Calculated properties

PBEsol+DMFT run on GaFe₆Mn (No. 187), neutral helium interstitial defect, 24-site supercell finished: long-time d-shell moment in the paramagnet (maximum over sites) = 1.153 μB, maximum short-time (τ = 0) d-shell moment = 2.368 μB
DFT (r2SCAN) run on Ba2ScOsO6 (Fm-3m) finished: abs(m_spin) on Os (SOC) = 1.26 μB
r²SCAN+rVV10 run on ZnHg₄Te₅ (No. 160), neutral missing zinc atom, Zn-rich finished: ΔE_f without atomic relaxation = 2.29 eV
r²SCAN + SOC run on NaIO₂F₂ (No. 63), hole-type charge carriers finished: absolute Seebeck coefficient S(T = 900 K) at doping level N = 1e+18 cm⁻³ = 862 uV/K, absolute Seebeck coefficient S(T = 900 K) at doping level N = 1e+19 cm⁻³ = 664 uV/K, absolute Seebeck coefficient S(T = 900 K) at doping level N = 1e+20 cm⁻³ = 465 uV/K, absolute Seebeck coefficient S(T = 900 K) at doping level N = 1e+21 cm⁻³ = 265 uV/K